Formula & Space group & Theory & Magnetic moment per formula unit [μB] \\
\hline
K3AuGe4 & Pmmn & DFT-PBE & 0.00 \\